- Lu2Si2O7 (C2/m), Mg on Lu's site: hybrid DFT (HSE06) (remark: further charges may be stable) ZPL (e⁻ capture at q = 0) 5.61 eV, relaxation energy E_rel (electron capture, initial charge 0) 1.42 eV, average phonon energy ⟨ħω⟩ for electron trapping at a defect of charge 0 71 meV, lower-bound estimate of the Huang–Rhys parameter S for electron trapping in charge state 0 19.9, classical barrier for nonradiative electron capture in the 0 charge state 3.08 eV, PL band maximum ħω_max for radiative capture of a CBM electron in charge state 0 4.19 eV
- ordered Mg0.125Zn0.875Se (F-43m, cubic), Ti_Mg defect: r2SCAN with HSE06 band edges (remark: further charges may be stable) zero-phonon line for hole capture in charge state 0 1.63 eV, lattice reorganization energy λ (h⁺ capture, initial q = 0) 0.34 eV, avg. phonon energy (h⁺ capture at q = 0) 24 meV, lower bound on the electron–phonon coupling strength (Huang–Rhys S) for hole capture at defect charge 0 14.2, crossing-point barrier for nonradiative multiphonon hole capture by the center in charge state 0 1.20 eV, PL band maximum ħω_max for radiative capture of a VBM hole in charge state 0 1.29 eV
- Sr2MgH6 (P-3m1, trigonal), Er_Sr defect: r2SCAN with HSE06 band edges (remark: further charges may be stable) zero-phonon line for hole capture in charge state 0 3.06 eV, lattice reorganization energy λ (h⁺ capture, initial q = 0) 0.80 eV, avg. phonon energy (h⁺ capture at q = 0) 77 meV, crossing-point barrier for nonradiative multiphonon hole capture by the center in charge state 0 1.62 eV, PL band maximum ħω_max for radiative capture of a VBM hole in charge state 0 2.27 eV, luminescence band width at 300 K for capture of a hole by the defect with charge 0 0.61 eV
- HfSiO4 (I41/amd), interstitial Zn: r2SCAN with HSE06 band edges (remark: further charges may be stable) zero-phonon line for hole capture in charge state 0 5.13 eV
- orthorhombic beryllium silicon nitride (Pna2_1, orthorhombic), N_Si defect: r2SCAN with HSE06 band edges zero-phonon line for hole capture in charge state -1 3.59 eV, lattice reorganization energy λ (h⁺ capture, initial q = -1) 1.31 eV, avg. phonon energy (h⁺ capture at q = -1) 66 meV, lower bound on the electron–phonon coupling strength (Huang–Rhys S) for hole capture at defect charge -1 19.9, crossing-point barrier for nonradiative multiphonon hole capture by the center in charge state -1 0.99 eV, PL band maximum ħω_max for radiative capture of a VBM hole in charge state -1 2.28 eV
- gallium(III) sulfide (Ga2S3) (Imm2, orthorhombic), F_S defect, site 2a at 0 0 0.24: r2SCAN with HSE06 band edges zero-phonon line for hole capture in charge state 0 1.58 eV, lattice reorganization energy λ (h⁺ capture, initial q = 0) 1.05 eV, avg. phonon energy (h⁺ capture at q = 0) 31 meV, lower bound on the electron–phonon coupling strength (Huang–Rhys S) for hole capture at defect charge 0 33.8, crossing-point barrier for nonradiative multiphonon hole capture by the center in charge state 0 0.07 eV
- Mg2VN3 (Cmc21), N vacancy, site 8b at 0.15 0.18 0.58: r2SCAN with HSE06 band edges (remark: further charges may be stable) ZPL (e⁻ capture at q = +2) 2.07 eV, relaxation energy E_rel (electron capture, initial charge +2) 0.46 eV, average phonon energy ⟨ħω⟩ for electron trapping at a defect of charge +2 59 meV, lower-bound estimate of the Huang–Rhys parameter S for electron trapping in charge state +2 7.7, classical barrier for nonradiative electron capture in the +2 charge state 1.42 eV, PL band maximum ħω_max for radiative capture of a CBM electron in charge state +2 1.61 eV
- Li7TaO6 (R3, rhombohedral), Ni_Li defect, site 9b at 0.02 0.73 0.56: r2SCAN with HSE06 band edges zero-phonon line for hole capture in charge state 0 3.26 eV, lattice reorganization energy λ (h⁺ capture, initial q = 0) 1.67 eV, avg. phonon energy (h⁺ capture at q = 0) 50 meV, lower bound on the electron–phonon coupling strength (Huang–Rhys S) for hole capture at defect charge 0 33.4, crossing-point barrier for nonradiative multiphonon hole capture by the center in charge state 0 0.38 eV, PL band maximum ħω_max for radiative capture of a VBM hole in charge state 0 1.59 eV
- Li6Ho(BO3)3 (P2_1/c, monoclinic), V_O defect, site 4e at 0.41 0.55 0.32: r2SCAN with HSE06 band edges zero-phonon line for hole capture in charge state 0 3.38 eV, lattice reorganization energy λ (h⁺ capture, initial q = 0) 1.72 eV, avg. phonon energy (h⁺ capture at q = 0) 92 meV, lower bound on the electron–phonon coupling strength (Huang–Rhys S) for hole capture at defect charge 0 18.7, crossing-point barrier for nonradiative multiphonon hole capture by the center in charge state 0 0.40 eV, PL band maximum ħω_max for radiative capture of a VBM hole in charge state 0 1.65 eV
- fibrous red phosphorus (P-1, triclinic), O_P defect, site 2i at 0.04 0.1 0.35: r2SCAN+rVV10 with HSE06 band edges zero-phonon line for hole capture in charge state -1 1.50 eV, lattice reorganization energy λ (h⁺ capture, initial q = -1) 0.11 eV, avg. phonon energy (h⁺ capture at q = -1) 32 meV, crossing-point barrier for nonradiative multiphonon hole capture by the center in charge state -1 4.22 eV, PL band maximum ħω_max for radiative capture of a VBM hole in charge state -1 1.39 eV, luminescence band width at 300 K for capture of a hole by the defect with charge -1 0.19 eV
- baddeleyite (zirconia), Cl_O defect, site 4e at 0.43 0.17 0.66: r2SCAN with HSE06 band edges zero-phonon line for hole capture in charge state 0 4.80 eV, lattice reorganization energy λ (h⁺ capture, initial q = 0) 0.73 eV, avg. phonon energy (h⁺ capture at q = 0) 67 meV, lower bound on the electron–phonon coupling strength (Huang–Rhys S) for hole capture at defect charge 0 11.0, crossing-point barrier for nonradiative multiphonon hole capture by the center in charge state 0 5.62 eV, PL band maximum ħω_max for radiative capture of a VBM hole in charge state 0 4.06 eV
- bismuth tetratitanate (Bi2Ti4O11) (C2/c, monoclinic), Ti_Bi defect: r2SCAN with HSE06 band edges (remark: further charges may be stable) zero-phonon line for hole capture in charge state 0 2.94 eV, lattice reorganization energy λ (h⁺ capture, initial q = 0) 0.88 eV, avg. phonon energy (h⁺ capture at q = 0) 69 meV, lower bound on the electron–phonon coupling strength (Huang–Rhys S) for hole capture at defect charge 0 12.7, crossing-point barrier for nonradiative multiphonon hole capture by the center in charge state 0 1.20 eV, PL band maximum ħω_max for radiative capture of a VBM hole in charge state 0 2.06 eV
- podlesnoite (BaCa2(CO3)2F2), V_F defect: r2SCAN with HSE06 band edges (remark: further charges may be stable) zero-phonon line for hole capture in charge state 0 5.24 eV, lattice reorganization energy λ (h⁺ capture, initial q = 0) 1.37 eV, avg. phonon energy (h⁺ capture at q = 0) 46 meV, lower bound on the electron–phonon coupling strength (Huang–Rhys S) for hole capture at defect charge 0 29.4, crossing-point barrier for nonradiative multiphonon hole capture by the center in charge state 0 2.74 eV, PL band maximum ħω_max for radiative capture of a VBM hole in charge state 0 3.87 eV
- 3R-WS2 (R3m), W on S's site, site 3a at 0 0 0.42: r2SCAN+rVV10 with HSE06 band edges (remark: further charges may be stable) ZPL (e⁻ capture at q = +1) 1.03 eV, relaxation energy E_rel (electron capture, initial charge +1) 0.13 eV, average phonon energy ⟨ħω⟩ for electron trapping at a defect of charge +1 19 meV, lower-bound estimate of the Huang–Rhys parameter S for electron trapping in charge state +1 6.5, classical barrier for nonradiative electron capture in the +1 charge state 1.62 eV, PL band maximum ħω_max for radiative capture of a CBM electron in charge state +1 0.90 eV
- barium titanate (BaTiO3) (Amm2, orthorhombic), Ba_i defect: r2SCAN with HSE06 band edges (remark: By its imaginary polar vibration the perfect crystal would distort at 0 K, and these numbers are for the undistorted form) zero-phonon line for hole capture in charge state +1 3.44 eV, avg. phonon energy (h⁺ capture at q = +1) 60 meV, PL band maximum ħω_max for radiative capture of a VBM hole in charge state +1 2.85 eV, luminescence band width at 300 K for capture of a hole by the defect with charge +1 0.49 eV
- HgCd2S3 (Cc), S on Hg's site: r2SCAN+rVV10 with HSE06 band edges (remark: further charges may be stable) zero-phonon line for hole capture in charge state 0 0.77 eV, crossing-point barrier for nonradiative multiphonon hole capture by the center in charge state 0 0.02 eV
- Sr6TiO8 (Fm-3m), Co on Ti's site: r2SCAN with HSE06 band edges (remark: further charges may be stable) zero-phonon line for hole capture in charge state -2 2.85 eV, lattice reorganization energy λ (h⁺ capture, initial q = -2) 1.13 eV, avg. phonon energy (h⁺ capture at q = -2) 41 meV, lower bound on the electron–phonon coupling strength (Huang–Rhys S) for hole capture at defect charge -2 27.5, crossing-point barrier for nonradiative multiphonon hole capture by the center in charge state -2 0.66 eV, PL band maximum ħω_max for radiative capture of a VBM hole in charge state -2 1.73 eV
- Rb2Li2SiO4 (P-1, triclinic), V_Rb defect, site 2i at 0.03 0.15 0.27: r2SCAN with HSE06 band edges (remark: further charges may be stable) ZPL (e⁻ capture at q = 0) 4.27 eV, relaxation energy E_rel (electron capture, initial charge 0) 1.30 eV, average phonon energy ⟨ħω⟩ for electron trapping at a defect of charge 0 67 meV, lower-bound estimate of the Huang–Rhys parameter S for electron trapping in charge state 0 19.4, classical barrier for nonradiative electron capture in the 0 charge state 1.68 eV, PL band maximum ħω_max for radiative capture of a CBM electron in charge state 0 2.96 eV
- lanthanum orthoantimonate (LaSbO4) (P2_1/c, monoclinic), Sb_i defect: r2SCAN with HSE06 band edges (remark: further charges may be stable) ZPL (e⁻ capture at q = +5) 2.74 eV, relaxation energy E_rel (electron capture, initial charge +5) 1.19 eV, average phonon energy ⟨ħω⟩ for electron trapping at a defect of charge +5 45 meV, lower-bound estimate of the Huang–Rhys parameter S for electron trapping in charge state +5 26.5, classical barrier for nonradiative electron capture in the +5 charge state 0.51 eV, PL band maximum ħω_max for radiative capture of a CBM electron in charge state +5 1.55 eV
- BeO (P42/mnm), S on O's site: r2SCAN with HSE06 band edges ZPL (e⁻ capture at q = +1) 7.31 eV, relaxation energy E_rel (electron capture, initial charge +1) 1.24 eV, average phonon energy ⟨ħω⟩ for electron trapping at a defect of charge +1 104 meV, lower-bound estimate of the Huang–Rhys parameter S for electron trapping in charge state +1 11.9, classical barrier for nonradiative electron capture in the +1 charge state 7.45 eV, PL band maximum ħω_max for radiative capture of a CBM electron in charge state +1 6.07 eV
- SrZr4(AsO4)6 (R-3), N on O's site, site 18f at 0.01 0.18 0.09: r2SCAN with HSE06 band edges ZPL (e⁻ capture at q = 0) 3.61 eV, relaxation energy E_rel (electron capture, initial charge 0) 1.46 eV, average phonon energy ⟨ħω⟩ for electron trapping at a defect of charge 0 63 meV, lower-bound estimate of the Huang–Rhys parameter S for electron trapping in charge state 0 23.0, classical barrier for nonradiative electron capture in the 0 charge state 0.79 eV, PL band maximum ħω_max for radiative capture of a CBM electron in charge state 0 2.15 eV
- Mg6ZrO8 (Fm-3m), O vacancy, site 24e at 0.24 0 0: r2SCAN with HSE06 band edges (remark: The perfect crystal gains by a distortion that a defect or a carrier set off in another calculation, so it is probably unstable at 0 K, and these numbers are for the undistorted form) ZPL (e⁻ capture at q = +2) 3.31 eV, relaxation energy E_rel (electron capture, initial charge +2) 1.31 eV, average phonon energy ⟨ħω⟩ for electron trapping at a defect of charge +2 61 meV, lower-bound estimate of the Huang–Rhys parameter S for electron trapping in charge state +2 21.3, classical barrier for nonradiative electron capture in the +2 charge state 0.77 eV, PL band maximum ħω_max for radiative capture of a CBM electron in charge state +2 2.01 eV
- barium trimolybdate (BaMo3O10) (P2_1/c, monoclinic), V_Ba defect: r2SCAN with HSE06 band edges zero-phonon line for hole capture in charge state +1 2.02 eV
- CdS (P63mc), interstitial S: r2SCAN+rVV10 with HSE06 band edges ZPL (e⁻ capture at q = +1) 1.57 eV, relaxation energy E_rel (electron capture, initial charge +1) 0.44 eV, average phonon energy ⟨ħω⟩ for electron trapping at a defect of charge +1 33 meV, classical barrier for nonradiative electron capture in the +1 charge state 0.73 eV, PL band maximum ħω_max for radiative capture of a CBM electron in charge state +1 1.13 eV, luminescence band width at 300 K for capture of an electron by the defect with charge +1 0.38 eV
- BaNiO2 (Cmcm, orthorhombic), N_O defect: r2SCAN with HSE06 band edges zero-phonon line for hole capture in charge state -1 1.60 eV, lattice reorganization energy λ (h⁺ capture, initial q = -1) 0.46 eV, crossing-point barrier for nonradiative multiphonon hole capture by the center in charge state -1 0.71 eV, PL band maximum ħω_max for radiative capture of a VBM hole in charge state -1 1.14 eV
- ordered Hf0.5Ti0.5O2 (P-1, triclinic), O_i defect: hybrid DFT (HSE06) ZPL (e⁻ capture at q = +1) 3.76 eV, relaxation energy E_rel (electron capture, initial charge +1) 1.35 eV, PL band maximum ħω_max for radiative capture of a CBM electron in charge state +1 2.41 eV, luminescence band width at 300 K for capture of an electron by the defect with charge +1 0.78 eV
- Ba2SrWO6 (C2/m, monoclinic), Ba_Sr defect: r2SCAN with HSE06 band edges (remark: further charges may be stable) ZPL (e⁻ capture at q = +1) 3.14 eV, relaxation energy E_rel (electron capture, initial charge +1) 1.45 eV, average phonon energy ⟨ħω⟩ for electron trapping at a defect of charge +1 50 meV, classical barrier for nonradiative electron capture in the +1 charge state 0.49 eV, PL band maximum ħω_max for radiative capture of a CBM electron in charge state +1 1.69 eV, luminescence band width at 300 K for capture of an electron by the defect with charge +1 0.73 eV
- Cu2ZnSiTe2S2 (C2, monoclinic), vanadium-on-Zn substitution: r2SCAN with HSE06 band edges ZPL (e⁻ capture at q = +1) 1.10 eV, relaxation energy E_rel (electron capture, initial charge +1) 0.31 eV, average phonon energy ⟨ħω⟩ for electron trapping at a defect of charge +1 20 meV, lower-bound estimate of the Huang–Rhys parameter S for electron trapping in charge state +1 15.5, classical barrier for nonradiative electron capture in the +1 charge state 0.50 eV, PL band maximum ħω_max for radiative capture of a CBM electron in charge state +1 0.79 eV
- Ba4TiSb4 (P42/nmc), Cr on Ti's site: r2SCAN+rVV10 with HSE06 band edges (remark: further charges may be stable) zero-phonon line for hole capture in charge state -1 0.61 eV, lattice reorganization energy λ (h⁺ capture, initial q = -1) 0.20 eV, avg. phonon energy (h⁺ capture at q = -1) 15 meV, lower bound on the electron–phonon coupling strength (Huang–Rhys S) for hole capture at defect charge -1 13.6, crossing-point barrier for nonradiative multiphonon hole capture by the center in charge state -1 0.21 eV, PL band maximum ħω_max for radiative capture of a VBM hole in charge state -1 0.41 eV
- Mg2CdSe3 (Cc, monoclinic), V_Se defect, site 4a at 0.37 0.09 0.12: r2SCAN+rVV10 with HSE06 band edges zero-phonon line for hole capture in charge state +1 1.76 eV, lattice reorganization energy λ (h⁺ capture, initial q = +1) 1.24 eV, avg. phonon energy (h⁺ capture at q = +1) 12 meV, lower bound on the electron–phonon coupling strength (Huang–Rhys S) for hole capture at defect charge +1 103.1, crossing-point barrier for nonradiative multiphonon hole capture by the center in charge state +1 0.05 eV
- yavapaiite-type BaGe(PO4)2 (C2/m, monoclinic), V_Ba defect: r2SCAN with HSE06 band edges ZPL (e⁻ capture at q = -1) 4.67 eV, relaxation energy E_rel (electron capture, initial charge -1) 1.42 eV, average phonon energy ⟨ħω⟩ for electron trapping at a defect of charge -1 85 meV, classical barrier for nonradiative electron capture in the -1 charge state 1.86 eV, PL band maximum ħω_max for radiative capture of a CBM electron in charge state -1 3.25 eV, luminescence band width at 300 K for capture of an electron by the defect with charge -1 0.85 eV
- P4ON6 (Pnnm, orthorhombic), S_N defect, site 8h at 0.18 0.88 0.3: r2SCAN with HSE06 band edges (remark: further charges may be stable) zero-phonon line for hole capture in charge state -1 3.17 eV, lattice reorganization energy λ (h⁺ capture, initial q = -1) 1.23 eV, avg. phonon energy (h⁺ capture at q = -1) 66 meV, lower bound on the electron–phonon coupling strength (Huang–Rhys S) for hole capture at defect charge -1 18.6, crossing-point barrier for nonradiative multiphonon hole capture by the center in charge state -1 0.76 eV, PL band maximum ħω_max for radiative capture of a VBM hole in charge state -1 1.94 eV